First-principles data

Hf7TiC8 in P4/mmm, P substituting for C (site 1 of 4), 1 in 16
functional: HISS
electronic density of states near the Fermi level (within about 0.4 eV): 0.095 states/eV per atom